First-principles data

Sc<sub>2</sub>V<sub>3</sub>F<sub>15</sub> [P2/m] was studied in r2SCAN+U, where its unit cell volume (20 atoms) equals 315.2 Å³.

Within r2SCAN, rhombohedral perovskite LaNiO<sub>3</sub> (remark: doubtful) is found to have a unit cell volume (hexagonal axes) of 337.9 Å³ and a number of formula units Z of 6.

Within r2SCAN, YPdPtIn [P-6m2] is found to have a unit cell volume (8 atoms) of 161.5 Å³ and a volume per atom of 20.19 Å³.

ScN (scandium nitride) [P-6m2] was studied in LDA, where its unit cell volume (2 atoms) equals 22.17 Å³ and its volume per atom equals 11.08 Å³.

Within r2SCAN, LiYF<sub>4</sub> (yttrium lithium fluoride) [P4/nbm] is found to have a unit cell volume of 140.6 Å³ and a number of atoms in the cell of 12.

Within vdW-DF-cx, Bi<sub>4</sub>GeTe<sub>7</sub> [P-3m1] is found to have a unit cell volume of 390.5 Å³, a number of atoms in the cell of 12 and a volume per atom of 32.54 Å³.

Within MACE-MPA-0 (machine-learned potential), ZrSn<sub>2</sub>GeSi<sub>2</sub>N<sub>8</sub> [Pm] is found to have a unit cell volume (14 atoms) of 198.4 Å³ and a volume per atom of 14.17 Å³.

Gd<sub>2</sub>YbMg<sub>2</sub> [I4/mmm] was studied in PBE, where its unit cell volume (Z = 2) equals 295.1 Å³.

SP<sub>2</sub>O<sub>6</sub>F<sub>2</sub> [P-3] was studied in r2SCAN+D3(BJ), where its unit cell volume equals 133.5 Å³ and its number of formula units Z equals 1.

Cu<sub>2</sub>Cd<sub>3</sub>P<sub>10</sub> [R3m] was studied in r2SCAN, where its unit cell volume (hexagonal axes) equals 869.8 Å³, its number of atoms in the cell equals 45 and its volume per atom equals 19.33 Å³.

Within r2SCAN, TiFeGe [F-43m] is found to have a unit cell volume (Z = 4) of 191.3 Å³.

Within r2SCAN+rVV10, CsRb<sub>2</sub>Au(N<sub>3</sub>)<sub>2</sub> [P4/nbm] is found to have a unit cell volume of 447.8 Å³ and a number of formula units Z of 2.